Calculated properties

According to Meep, on r2SCAN, Mn7Co [Im-3m] has a dense L/S contrast of the mask of 93.6 % and a two-pitch best-focus delta of the mask of 12.9 nm.